compound  method  remark  result  measured
Pnma TiSi(210) on P21/c HfO2(10-1), fit 2  r2SCAN+rVV10 with HSE06 band edges  this method failed a lab check: a barrier's change between two metals on one substrate  electron Schottky barrier 1.62 eV; hole Schottky barrier 4.04 eV  -
Fm-3m Ca(100) on Fd-3m MgRh2O4(100)  r2SCAN+rVV10 with HSE06 band edges  this method failed a lab check: a barrier's change between two metals on one substrate  electron Schottky barrier 1.95 eV; hole Schottky barrier 1.17 eV  -
P-3m1 NiTe2(0001) on C2/m Lu2Si2O7(110)  r2SCAN+rVV10 with HSE06 band edges  this method failed a lab check: a barrier's change between two metals on one substrate  electron Schottky barrier 3.33 eV; hole Schottky barrier 3.39 eV  -
a-Ta₀.₅Tm₀.₅O₁.₇₁N₀.₁₉/4H-SiC heterojunction  r2SCAN with hybrid band edges  a learned potential made the glass; this method failed a lab check: barrier for electrons; 4f levels left out  conduction band offset (barrier for electrons) 0.0360 eV  -
cubic YZn(100) contact on polar orthorhombic zirconia(100)  r2SCAN+rVV10 with HSE06 band edges  this method failed a lab check: a barrier's change between two metals on one substrate  electron Schottky barrier 0.94 eV; hole Schottky barrier 4.56 eV  -
Y₂Au on an InGaP₂(001) substrate  r2SCAN with HSE06 band edges  this method failed its lab check  electron Schottky barrier 0.25 eV; hole Schottky barrier 1.49 eV  -
niobium trialuminide on an aluminum arsenide (110) substrate  r2SCAN with HSE06 band edges  this method failed its lab check  electron Schottky barrier 0.61 eV; hole Schottky barrier 1.38 eV  -
zinc tungstate (010) (wolframite type)–bismuth(0001) interface  r2SCAN+rVV10 with HSE06 band edges  -  electron Schottky barrier 0.82 eV  -
PdGa5 on GaAs(110)  r2SCAN with HSE06 band edges  this method failed its lab check  electron Schottky barrier 0.86 eV; hole Schottky barrier 0.36 eV  -
face-centered cubic palladium(111) contact on M-fergusonite praseodymium niobate (010)  r2SCAN+rVV10 with HSE06 band edges  this method failed a lab check: a barrier's change between two metals on one substrate; 4f levels left out  electron Schottky barrier 1.59 eV; hole Schottky barrier 3.65 eV  -
scandium phosphide on an α-Ga₂O₃(112̄0) substrate  r2SCAN with HSE06 band edges  this method failed its lab check  electron Schottky barrier 0.54 eV; hole Schottky barrier 4.08 eV  -
3C-Ag(111) contact on orthorhombic Ag₃PSe₄(010)  r2SCAN+rVV10 with HSE06 band edges  this method failed a lab check: a barrier's change between two metals on one substrate  electron Schottky barrier 0.301 eV; hole Schottky barrier 1.03 eV  -
orthorhombic Ru₂Si(001) contact on tetragonal tin dioxide (110)  r2SCAN+rVV10 with HSE06 band edges  this method failed a lab check: a barrier's change between two metals on one substrate  electron Schottky barrier -0.23 eV; hole Schottky barrier 3.08 eV  -
trigonal tantalum hemicarbide (0001) contact on zircon-type hafnium silicate (101)  r2SCAN+rVV10 with HSE06 band edges  this method failed a lab check: a barrier's change between two metals on one substrate  electron Schottky barrier 3.01 eV; hole Schottky barrier 4.28 eV  -
Pm-3m ThTe(100) on Imma Zn2SnO4(001) [spinel (100)]  r2SCAN+rVV10 with HSE06 band edges  this method failed a lab check: a barrier's change between two metals on one substrate  electron Schottky barrier -0.21 eV; hole Schottky barrier 3.02 eV  -
cubic iron(100) contact on tetragonal copper zinc germanium selenide (001)  r2SCAN+rVV10 with HSE06 band edges  this method failed a lab check: a barrier's change between two metals on one substrate  electron Schottky barrier 0.361 eV; hole Schottky barrier 0.435 eV  -
Pd(111) on MgAl2O4(001) (spinel structure)  r2SCAN+rVV10 with HSE06 band edges  -  electron Schottky barrier 3.94 eV  -
tetragonal yttrium disilicide (001) contact on rhombohedral RbLuO₂(0001)  r2SCAN+rVV10 with HSE06 band edges  this method failed a lab check: a barrier's change between two metals on one substrate  electron Schottky barrier 4.43 eV; hole Schottky barrier 0.739 eV  -
lanthanum aluminate (101̄0) (rhombohedral perovskite type)–cobalt(0001) interface  r2SCAN+rVV10 with HSE06 band edges  -  electron Schottky barrier 2.01 eV  -
face-centered cubic palladium(100) contact on cubic barium zirconate (100)  r2SCAN+rVV10 with HSE06 band edges  this method failed a lab check: a barrier's change between two metals on one substrate  electron Schottky barrier 2.21 eV; hole Schottky barrier 2.47 eV  -
3C-Ag(110) contact on monoclinic SrGa₄O₇(110)  r2SCAN+rVV10 with HSE06 band edges  this method failed a lab check: a barrier's change between two metals on one substrate  electron Schottky barrier 1.22 eV; hole Schottky barrier 3.16 eV  -
Im-3m Nb(110) on P-3m1 MgI2(0001)  r2SCAN+rVV10 with HSE06 band edges  this method failed a lab check: a barrier's change between two metals on one substrate  electron Schottky barrier 0.652 eV; hole Schottky barrier 3.49 eV  -
a-Al₀.₅Ti₀.₅O₁.₅N₀.₁₇/1L tungsten diselenide heterojunction  r2SCAN with hybrid band edges  a learned potential made the glass; this method failed its lab check  conduction band offset (barrier for electrons) 0.276 eV; valence band offset (barrier for holes) 2.832 eV  -
lithium carbonate (001) (zabuyelite type)–gold(111) interface  r2SCAN+rVV10 with HSE06 band edges  -  electron Schottky barrier 4.61 eV  -
vanadium on a Ga₂AsP(110) substrate  r2SCAN with HSE06 band edges  this method failed a lab check: a barrier's change between two contacts on one III–V crystal; this method failed a lab check: a barrier's change between two nitrides or other such compounds on Si or Ge  electron Schottky barrier 1.03 eV; hole Schottky barrier 0.78 eV  -
tetragonal pentatantalum trisilicide (110) contact on orthorhombic Si₂CN₄(100)  r2SCAN+rVV10 with HSE06 band edges  this method failed a lab check: a barrier's change between two metals on one substrate  electron Schottky barrier 3.09 eV; hole Schottky barrier 2.67 eV  -
D0a Cu₃Al(100) contact on rhombohedral cesium dichloroiodide (112̄0)  r2SCAN+rVV10 with HSE06 band edges  this method failed a lab check: a barrier's change between two metals on one substrate  electron Schottky barrier 1.53 eV; hole Schottky barrier 1.68 eV  -
aluminum on a germanium(100) substrate  r2SCAN with HSE06 band edges  -  electron Schottky barrier 0.61 eV; hole Schottky barrier 0.04 eV  Al on Ge: Schottky barrier for electrons = 0.48 eV (300 K), Schottky barrier for holes = 0.18 eV (interface Fermi level above valence band maximum)
cubic LuMg(100) contact on tetragonal copper zinc germanium selenide (001)  r2SCAN+rVV10 with HSE06 band edges  this method failed a lab check: a barrier's change between two metals on one substrate  electron Schottky barrier 0.304 eV; hole Schottky barrier 0.491 eV  -
body-centered cubic potassium(111) contact on α-CaF₂(111)  r2SCAN+rVV10 with HSE06 band edges  this method failed a lab check: a barrier's change between two metals on one substrate  electron Schottky barrier 1.53 eV; hole Schottky barrier 7.96 eV  -
TaNi₂Ga on a 4H-SiC(0001) substrate  r2SCAN with HSE06 band edges  this method failed its lab check  electron Schottky barrier 0.92 eV; hole Schottky barrier 2.22 eV  -
Cr3Si on Si(111)  r2SCAN with HSE06 band edges  -  electron Schottky barrier 0.472 eV; hole Schottky barrier 0.647 eV  -